DFT results

| formula | space group | functional | remark | result |
|---|---|---|---|---|
| orthorhombic intermetallic Mg6Ag5Tl | #65 | r2SCAN meta-GGA | - | unit cell volume (24 atoms) 451.9 Å³ |
| tetragonal ZnPbSSe | #123 | DFT (PBEsol) | - | unit-cell volume 89.24 Å³; number of formula units Z 1 |
| ZrTe5 | Cmcm | rev-vdW-DF2 | - | volume of the conventional unit cell (24 atoms) 803.2 Å³; volume per atom 33.47 Å³ |
| monoclinic Ga4P3Sb | #8 | DFT (PBEsol) | - | cell volume 352.0 Å³; number of formula units Z 2; volume per atom 22.00 Å³ |
| orthorhombic copper mercury tin selenide Cu2HgSnSe4 | #25 | MACE-MPA-0 (machine-learned potential) | - | cell volume (Z = 1) 206.0 Å³ |
| monoclinic zirconium titanium nitride Zr2TiN3 | #11 | DFT (PBEsol) | - | volume of the conventional unit cell 132.1 Å³; number of formula units Z 2 |
| cubic intermetallic Zr6Mn6CuZn16 | #225 | DFT (PBE) | - | volume of the conventional unit cell (Z = 4) 1853 Å³ |
| orthorhombic barium strontium titanium oxide BaSrTi2O6 | #38 | DFT (PBEsol) | - | unit cell volume (20 atoms) 244.5 Å³ |
| tetragonal potassium gold telluride KAuTe2 | #127 | HSEsol | - | unit cell volume (8 atoms) 263.7 Å³ |
| cubic cobalt platinum silicide CoPt3Si8 | #221 | DFT (PBEsol) | - | cell volume V (Z = 1) 179.6 Å³ |
| tetragonal intermetallic Fe2CoNi | #123 | DFT (PBE) | - | volume of the conventional unit cell 46.09 Å³; number of atoms in the cell 4 |
| tetragonal tin selenide SnSe | #87 | r2SCAN meta-GGA | - | volume of the conventional unit cell (Z = 8) 547.7 Å³ |
| monoclinic lead sulfide Pb6S5 | #12 | r2SCAN meta-GGA | - | unit-cell volume 611.4 Å³; number of formula units Z 2 |
| Na2Au2Zn | I4/mmm | DFT (PBEsol) | - | conventional cell volume 241.7 Å³; number of formula units Z 2 |
| orthorhombic Cs2PoS2 | #71 | r2SCAN meta-GGA | - | cell volume 354.4 Å³; number of atoms in the cell 10 |
| orthorhombic calcium cadmium germanide Ca2CdGe | #69 | PET-OMat-S (machine-learned potential) | - | unit cell volume (Z = 8) 825.1 Å³ |
| Ti4O7 | P-1 | revPBE | - | unit cell volume 241.1 Å³; number of atoms in the cell 22; volume per atom 10.96 Å³ |
| cubic rubidium tantalum telluride Rb3TaTe4 | #217 | PET-OMat-S (machine-learned potential) | - | cell volume V 721.5 Å³; number of formula units Z 2 |
| orthorhombic zinc tin selenide ZnSnSe2 | #74 | optB88-vdW | - | volume of the unit cell 444.2 Å³; number of atoms in the cell 16 |
| orthorhombic scandium manganese germanide ScMnGe | #62 | AM05 | not the ground state | conventional cell volume (Z = 4) 190.2 Å³ |
| Rb2ZrAs2 | P42/mcm | r²SCAN+rVV10 | - | cell volume V (Z = 2) 361.1 Å³ |
| trigonal zirconium tantalum aluminum carbide Zr3TaAl2C2 | #164 | vdW-DF2 | - | unit-cell volume 278.2 Å³; number of formula units Z 2; volume per atom 17.39 Å³ |
| C15 V2Ta | #227 | DFT (PBE) | - | volume of the unit cell (Z = 8) 362.5 Å³ |
| HfTaSi2C4 | P3m1 | r²SCAN-L | - | volume of the conventional unit cell (Z = 1) 101.6 Å³; volume per atom 12.70 Å³ |